{"formula": "Mg₃InBi", "sg": "No. 2", "xc": "r2SCAN+rVV10", "energy above hull [meV/atom]": 118, "cohesive energy [eV/atom]": 2.23, "states at Fermi level [per eV per atom]": 0.37, "unenhanced Sommerfeld coefficient [mJ/(mol K²)]": 4.30, "density [g/cm³]": 5.48, "formation energy with spin-orbit coupling [eV/atom]": -0.091}